compound; space group; method; remark; magnetic moment [μB per formula unit]
trigonal InTiTaO6; P312, no. 149; r²SCAN; -; 0.00
tetragonal Be2PdS3; P4_2/mmc, no. 131; HSE06; -; 0.00
Ta3Co8Al; R3m; PBE; another spin order may be lower; 3.46
L21 Ir2MnGa; -; r²SCAN; -; 0.00
3R-TaSe2; -; r²SCAN+rVV10; -; 0.00
cubic Fe3Ge; Pm-3n, no. 223; LDA; -; 6.02
rhombohedral DyAgSe2; R-3m, no. 166; AM05+U; "doubtful: the run may have ended in a false, metastable or unconverged electronic or spin state; another spin order may be lower"; 4.82
tetragonal IrPd3Pt4; I4/mmm, no. 139; r²SCAN; -; 0.00